Simulation summary

formula	symmetry	functional	shear modulus [GPa]	Young's modulus [GPa]	Poisson ratio	density [g/cm³]	hydrostatic bulk modulus [GPa]	universal anisotropy index
V2MnCo3Ga2	Pn-3m	r²SCAN	107	267	0.25	8.27	177	0.83